Compound  Space group  Case  Theory  Remark  Result
Ca3PtSn3Bi2  P-62m, no. 189  -  r²SCAN+rVV10  -  PDOS(E_F) of calcium 3d orbitals per eV per atom of Ca 0.26; PDOS(E_F) of platinum 5d orbitals per eV per atom of Pt 0.34; PDOS(E_F) of tin 5s orbitals per eV per atom of Sn 0.11; PDOS(E_F) of tin 5p orbitals per eV per atom of Sn 0.40; PDOS(E_F) of bismuth 6s orbitals per eV per atom of Bi 0.029; PDOS(E_F) of bismuth 6p orbitals per eV per atom of Bi 0.33
Ta2Nb2CN3  P-3m1  -  PBEsol  -  volume 11 Å³/atom
Ca2PdAu  P4/mmm, no. 123  -  r2SCAN  -  cell length a 3.543 Å; unit-cell parameter c 7.151 Å
NiWO4  C2/m, no. 12  at 600 K  r²SCAN+U  -  κ_lat 2.9 W/m-K; κ_L (isotopically pure) 2.9 W/m-K; polycrystalline lattice thermal conductivity (100 nm grain size) 2.2 W/m-K; thermal diffusivity due to phonons 0.96 mm²/s; volumetric heat capacity at constant volume 3.04 MJ/(m³ K); heat-capacity-weighted mean anharmonic linewidth relative to frequency (%) 4.0
In2AlGaB2As6  P1, no. 1  -  PBEsol  -  lowest Γ-point phonon frequency excluding acoustic modes (imaginary reported as negative) 56.23 cm⁻¹
CdPbC4N4S4  C2, no. 5  -  r²SCAN+SOC  doubtful: it relaxed to a cell whose proportions differ from the given one's by over 8%  formation energy from the elements 0.1 eV atom⁻¹
KAg2PSe3S  Cm, no. 8  -  r²SCAN+rVV10  -  electron effective mass 0.21 m_0
Zn0.61Ga0.26W0.13O1.39 glass  -  -  r²SCAN+rVV10  a learned potential made the glass  c_v (harmonic, 500 K) 0.513 J g⁻¹ K⁻¹; c_v (harmonic, 600 K) 0.529 J g⁻¹ K⁻¹